Simulation summary

formula & space group & functional & refractive index for 589 nm light polarised at an angle of 11° to the a-axis & b-axis refractive index at 589 nm & principal index of refraction at λ = 589 nm with vibration direction 15° from c \\
\hline
Zn$_3$GeTe$_2$F$_6$ & C2 & r2SCAN shifted to the HSE06 gap & 2.09 & 2.16 & 2.37 \\